{"compound": "RbVOBr4", "space_group": "C2", "system": "neutral O vacancy, 28-atom cell", "method": "LDA+U", "remark": "doubtful", "theoretical widest DOS gap near the Fermi level EF [eV]": 0.875}